Calculated properties

| Formula | Symmetry | Method | Free path beyond which half of the heat is carried at 300 K by the Boltzmann equation in r2SCAN [nm] | Share of the heat-carrying phonons' scattering that is by four-phonon collisions at 300 K by the Boltzmann equation in r2SCAN [%] |
|---|---|---|---|---|
| Cu6ZnFe2Sn3S12 | I-4, tetragonal | r2SCAN | 175.2 | 16.9 |